Calculated properties

We ran rev-vdW-DF2 on Bi₂OS₂ (space group No. 129) and found that its unit cell volume (Z = 2) is 219.9 Å³.
We ran r2SCAN meta-GGA on Sn₂PbSi (space group No. 122) and found that its conventional cell volume is 516.2 Å³, its number of atoms in the cell is 16 and its volume per atom is 32.26 Å³.
When CsClF₆ (space group No. 166) is calculated with revTPSS, the volume of the unit cell (hexagonal axes) is 442.5 Å³, the number of formula units Z is 3 and the volume per atom is 18.44 Å³.
When Mg₄VO₅ (space group No. 87) is calculated with r2SCAN meta-GGA, the volume of the unit cell (20 atoms) is 189.2 Å³ and the volume per atom is 9.460 Å³.